Calculations on Br1 Pr3 S8 Si2 in C2/c with r2SCAN meta-GGA yield an energy offset between the first and second valence bands of 0.00 eV.

With r2SCAN meta-GGA, we obtain for Ti6IrGa5 in Immm a formation energy per atom of -0.6 eV/atom.

With r2SCAN meta-GGA, we obtain for Ge1 In3 Pt4 Y2 in P-4m2 (remark: metallic, and in good metals electrons carry most of the heat) a ratio of bulk modulus to shear modulus of 3.74, a longitudinal sound velocity of 3.83 km s⁻¹, a shear-wave speed cs of 1.70 km s⁻¹, a mean sound velocity vm of 1.92 km s⁻¹, a Debye temp. of 208 K and an amorphous limit of the lattice thermal conductivity of 0.53 W/m-K.

Calculations on Mg1 Ta1 Zn2 in P4/mmm with r2SCAN meta-GGA yield an unscreened free-carrier plasma energy ħω_p of 4.63 eV, a lowest bare plasma energy over all polarisations of 3.55 eV, a lowest bulk plasmon energy of 15.45 eV, a total solar absorptance of an opaque surface of 42 %, a luminous transmittance T_lum for a 10 nm thin film of 21 % and a width of the energy range where the principal components of Re ε differ in sign of 0.00 eV.

With r2SCAN meta-GGA, we obtain for H2 La1 Mg1 P1 in P4mm a ΔE_hull of 74 meV/atom, an energy of cohesion of 3.57 eV/atom and a calculated density of 3.75 g/cm3.

Calculations on Ca1 Ga1 Sb2 in Pmc21 with r2SCAN meta-GGA yield a calculated density of 5.00 g/cm3, an E_hull (compound itself excluded from the hull) of 42 meV/atom, an energy of cohesion of 3.13 eV/atom and an electronic DOS g(EF) of 0.10 per eV per atom.

Calculations on Nb4N5 in I4/m (double counting: following, bands: pbesol, kelvin: 600) with PBEsol+DMFT at 600 K yield a resistivity change with the assumed scattering rate scaled by 0.1 of 87 %.

Calculations on ScIn2F6 in P-1 with r2SCAN meta-GGA yield a PDOS(EF) of scandium 3d orbitals per eV per atom of Sc of 0.008, a PDOS(EF) of indium 5s orbitals per eV per atom of In of 0.11, a PDOS(EF) of indium 5p orbitals per eV per atom of In of 0.091 and a PDOS(EF) of fluorine 2p orbitals per eV per atom of F of 0.012.